First-principles data

- Ir2SrP2 (P3221), p-type transport: HSE06 with spin–orbit coupling Seebeck coefficient (1e+18 cm⁻³ doping, 900 K) -59 μV K⁻¹, Seebeck coefficient (1e+19 cm⁻³ doping, 900 K) 21 μV K⁻¹, Seebeck coefficient (1e+20 cm⁻³ doping, 900 K) 290 μV K⁻¹, Seebeck coefficient (1e+21 cm⁻³ doping, 900 K) 156 μV K⁻¹
- strontium ye'elimite (Sr4Al6O16S) (I-43m), electrons as charge carriers: r2SCAN with spin–orbit coupling Seebeck coefficient (1e+18 cm⁻³ doping, 900 K) -549 μV K⁻¹, Seebeck coefficient (1e+19 cm⁻³ doping, 900 K) -352 μV K⁻¹, Seebeck coefficient (1e+20 cm⁻³ doping, 900 K) -167 μV K⁻¹
- TiPbO4 (I41md), p-type transport: r2SCAN with spin–orbit coupling Seebeck coefficient (1e+18 cm⁻³ doping, 900 K) 734 μV K⁻¹, Seebeck coefficient (1e+19 cm⁻³ doping, 900 K) 537 μV K⁻¹, Seebeck coefficient (1e+20 cm⁻³ doping, 900 K) 341 μV K⁻¹, Seebeck coefficient (1e+21 cm⁻³ doping, 900 K) 166 μV K⁻¹
- SnAg2SiS4 (Pmn21), electrons as charge carriers: HSE06 with spin–orbit coupling Seebeck coefficient (1e+18 cm⁻³ doping, 900 K) -684 μV K⁻¹, Seebeck coefficient (1e+19 cm⁻³ doping, 900 K) -486 μV K⁻¹, Seebeck coefficient (1e+20 cm⁻³ doping, 900 K) -291 μV K⁻¹, Seebeck coefficient (1e+21 cm⁻³ doping, 900 K) -121 μV K⁻¹
- La2GeMoO8 (I-4), electrons as charge carriers: r2SCAN with spin–orbit coupling Seebeck coefficient (1e+18 cm⁻³ doping, 900 K) -802 μV K⁻¹, Seebeck coefficient (1e+19 cm⁻³ doping, 900 K) -604 μV K⁻¹, Seebeck coefficient (1e+20 cm⁻³ doping, 900 K) -405 μV K⁻¹, Seebeck coefficient (1e+21 cm⁻³ doping, 900 K) -208 μV K⁻¹
- K2LiVO4 (C2/m), holes: HSE06 with spin–orbit coupling (remark: The holes are so heavy that they may hop rather than move in bands, which the calculation assumes) Seebeck coefficient (1e+18 cm⁻³ doping, 900 K) 902 μV K⁻¹, Seebeck coefficient (1e+19 cm⁻³ doping, 900 K) 703 μV K⁻¹, Seebeck coefficient (1e+20 cm⁻³ doping, 900 K) 505 μV K⁻¹, Seebeck coefficient (1e+21 cm⁻³ doping, 900 K) 308 μV K⁻¹
- SrSeO3 (P21/m), electrons as charge carriers: HSE06 with spin–orbit coupling Seebeck coefficient (1e+18 cm⁻³ doping, 900 K) -762 μV K⁻¹, Seebeck coefficient (1e+19 cm⁻³ doping, 900 K) -564 μV K⁻¹, Seebeck coefficient (1e+20 cm⁻³ doping, 900 K) -367 μV K⁻¹, Seebeck coefficient (1e+21 cm⁻³ doping, 900 K) -176 μV K⁻¹
- zuktamrurite (FeP2), p-type transport: HSE06 with spin–orbit coupling Seebeck coefficient (1e+18 cm⁻³ doping, 900 K) 772 μV K⁻¹, Seebeck coefficient (1e+19 cm⁻³ doping, 900 K) 574 μV K⁻¹, Seebeck coefficient (1e+20 cm⁻³ doping, 900 K) 379 μV K⁻¹, Seebeck coefficient (1e+21 cm⁻³ doping, 900 K) 201 μV K⁻¹